Q: What does G0W0 from r2SCAN, before the exciton give for orthorhombic GaOF [Pnma]?
A: The theoretical G₀W₀ quasiparticle gap (excitonic effects neglected) is 6.28 eV.

Task: estimate the G0W0 from r2SCAN, before the exciton result for cubic caesium aluminate [Fd-3m].
Answer: theoretical G₀W₀ quasiparticle gap (excitonic effects neglected) 7.41 eV

Task: estimate the G0W0 from r2SCAN, before the exciton result for rutile GeO2 [P42/mnm].
Answer: theoretical G₀W₀ quasiparticle gap (excitonic effects neglected) 4.50 eV

Task: estimate the G0W0 from r2SCAN, before the exciton result for Li2ZrTeO6 [R3].
Answer: theoretical G₀W₀ quasiparticle gap (excitonic effects neglected) 5.59 eV

Q: What does G0W0 from r2SCAN, before the exciton give for Mg2ZnS3 [Cmc21]?
A: The theoretical G₀W₀ quasiparticle gap (excitonic effects neglected) is 4.93 eV.